Calculated properties

According to HSE, magnesium replacing titanium next to hydrogen in an interstitial position (Mg_Ti–Hᵢ) in rutile TiO₂ (space group P4₂/mnm) (remark: sensitive to the host's soft mode; the host may rearrange around Mg_Ti–H_i(+2)) has a binding energy Eb (Fermi level at the host's own trapped hole's level, isolated defects minus complex) of 0.41 eV. At the PET-OMat-S (machine-learned potential) level, Ga₄Al₃N₇ (space group R3m) shows a volume per atom of 9.2 A^3/atom. At the r²SCAN level, Zr₆CoP₂ (space group P6̄2m) shows an electronic density of states at the Fermi level N(EF) of 0.90 per eV per atom. At the r²SCAN+U level, Ca₂ScUO₆ (space group P2₁/c) shows a VB1–VB2 splitting in the spin channel of the VBM of 0.00 eV and an energy distance to the opposite-spin VBM of 1.29 eV. According to HISS, a (11-20) film of Ba4CaTe5 (about 10 Å thick ({110} on the underlying cubic axes), with Sr for the outermost Ba) has an ionization potential (IP) of 5.01 eV. According to r²SCAN, BaTi₆O₁₃ (space group P1̄) has a hole Fröhlich parameter αh of 3.80, a hole polaron binding energy of 338 meV and an averaged LO-phonon energy ELO of 84 meV. At the r²SCAN level, YMn₂Fe₂Al₈ (space group Fmmm) shows a B0 of 116 GPa. According to r²SCAN, K₂SrCr₂O₈ (space group R3̄m) (remark: has imaginary modes) has a most negative phonon frequency of -58 cm^-1, an upper limit of the phonon spectrum of 1011 cm^-1 and a zone-center wavenumber νLO of the highest longitudinal mode of 1011 cm^-1. At the r²SCAN level, LaWN₃ (space group C2/c) shows an electric field gradient Vzz at W of 15.2 ×10²¹ V/m² and a quadrupole asymmetry parameter for tungsten of 0.61. According to r²SCAN, Ho₆CoPb₂ (space group P6̄2m) has a calculated density of 10.04 g/cc, an energy above the convex hull of competing phases of 60 meV/atom and a density of states at the Fermi level of 0.73 per eV per atom. According to r²SCAN+rVV10, LiSr₃Cd (space group Cmcm) has a calculated density of 3.31 g/cc, an energy above the convex hull of competing phases of 14 meV/atom, a cohesion energy of 1.88 eV per atom and a density of states at the Fermi level of 1.02 per eV per atom. At the r²SCAN level, VPt₅P (space group P4/mmm) shows a computed energy gap including spin-orbit interaction of 0.00 eV. According to r²SCAN+rVV10, a Fm3̄m ThN (100)/Pnnm FeAs₂ (101) stack (remark: this method failed a lab check: work of separation) has a work of separation of 2.63 J m⁻². According to r²SCAN, η-Zr₄Pd₂O (110) (Zr₂Pd-terminated, with ZrO beneath and, on the other side, Zr₃Pd₂O-terminated, with Zr₂Pd beneath) has a surface energy averaged over both terminations of 1.85 J m⁻² and an average of the principal surface stresses (mean of both faces, tension positive) of 2.2 N/m. According to r²SCAN, ordered BaSe₀.₅Te₀.₅ (space group R3̄m) (remark: without LO-TO splitting) has an ω_max(Γ) of 120 cm^-1. At the r²SCAN level, CaMn₂C₂ (space group I4/mmm) shows an avg. Bader vol. (Ca) of 13.2 Å³, an avg. Bader vol. (Mn) of 9.8 Å³ and an avg. Bader vol. (C) of 14.7 Å³.